Simulation summary

Sn₄Cu in Ccce
functional: PET-OMat-S (machine-learned potential)
unit cell volume (Z = 4): 500.4 Å³
volume per atom: 25.02 Å³

B2 NiTi in Pm3̄m
functional: PBE
unit cell volume (Z = 1): 27.30 Å³

Sn2WMoSe8 in Imm2
functional: rev-vdW-DF2
conventional cell volume (24 atoms): 552.9 Å³

TiMoSiC₃ in P3m1
functional: HSE06
volume of the conventional unit cell: 71.53 Å³
number of formula units Z: 1
volume per atom: 11.92 Å³

In₂Cu₂La in P4/nmm
functional: r2SCAN+rVV10
unit cell volume: 212.4 Å³
number of formula units Z: 2

MoTi₃N₂ in Imm2
functional: SevenNet-l3i5 (machine-learned potential)
unit cell volume: 148.9 Å³
number of formula units Z: 2

TmNi3As2 in Pmmn
functional: r2SCAN+rVV10
cell volume V (Z = 6): 513.4 Å³
volume per atom: 14.26 Å³

Np₂Sr₂N₅ in Ima2
functional: r2SCAN
volume of the unit cell (Z = 4): 597.2 Å³
volume per atom: 16.59 Å³

Ba3IrO5 in Immm
functional: r2SCAN
unit cell volume (Z = 2): 300.1 Å³

TaAlSi in P3212
functional: PET-OMat-S (machine-learned potential)
unit cell volume: 140.4 Å³
number of formula units Z: 3
volume per atom: 15.61 Å³

KO₂Cl in Cmcm
functional: PET-MAD-S 1.6 (machine-learned potential)
cell volume (Z = 4): 283.7 Å³

In₃PBi₂ in P4/mmm
functional: r2SCAN
unit cell volume: 157.2 Å³
number of formula units Z: 1

WNi₃O₆ in R3̄
functional: r2SCAN+U
conventional cell volume (hexagonal axes): 645.0 Å³
number of formula units Z: 6

C12H12N2Te2 in P-1
functional: r2SCAN+D3(BJ)
unit-cell volume (Z = 1): 315.8 Å³

BiTl₂CsF₆ in R3
functional: N12
cell volume (hexagonal axes, Z = 3): 698.7 Å³
volume per atom: 23.29 Å³

Pb2HgH6 in I4/mmm
functional: PBEsol
cell volume V: 216.2 Å³
number of formula units Z: 2